Calculated properties

monoclinic NaCrTiS4 in Cm | DFT-PBEsol | volume of the unit cell (14 atoms) 274.1 Å³
beta-TeO3 | r2SCAN+rVV10 | volume of the conventional unit cell (hexagonal axes, Z = 6) 271.0 Å³
monoclinic Sr2RuSnO6 in C2/m | DFT-PBE | unit cell volume (20 atoms) 262.2 Å³
monoclinic Ti2RuO6 in P2_1/c | DFT-r2SCAN | cell volume (Z = 8) 751.7 Å³ | volume per atom 10.44 Å³
Na3Sc2ZrS6 in C2/m | DFT-r2SCAN | unit-cell volume (24 atoms) 479.8 Å³ | volume per atom 19.99 Å³
scheelite-type YVO4 in I4_1/a | PET-OMat-S (machine-learned potential) | cell volume V 292.3 Å³ | number of formula units Z 4
rhombohedral Y20Hf9N32 in R32 | DFT-HSE06 | volume of the conventional unit cell (hexagonal axes) 2588 Å³ | number of formula units Z 3 | volume per atom 14.14 Å³
BaInGaO4 in Imma | DFT-PBEsol | unit cell volume (28 atoms) 407.9 Å³
rhombohedral PbGe3 in R-3m | SOGGA | unit cell volume (hexagonal axes, 24 atoms) 639.9 Å³
cubic Cu3NiSe4 in P-43m | DFT-PBEsol | unit cell volume 152.2 Å³ | number of atoms in the cell 8
monoclinic La2SeSPo in Cm | DFT-r2SCAN | unit-cell volume 326.7 Å³ | number of atoms in the cell 10 | volume per atom 32.67 Å³
monoclinic CrV3P4 in Pm | PET-OMat-S (machine-learned potential) | unit-cell volume (Z = 1) 104.8 Å³ | volume per atom 13.10 Å³
RbTlPdF3Br in Pm | PET-OMat-S (machine-learned potential) | unit cell volume (7 atoms) 169.2 Å³ | volume per atom 24.18 Å³
rhombohedral InGaSe in R-3m | r2SCAN+rVV10 | cell volume (hexagonal axes) 467.1 Å³ | number of atoms in the cell 18
orthorhombic Pb2SnTiO6 in Amm2 | MACE-MPA-0 (machine-learned potential) | unit cell volume 275.1 Å³ | number of atoms in the cell 20
C3H3BrN2O3 in P21/m | rVV10 | volume of the unit cell 280.8 Å³ | number of formula units Z 2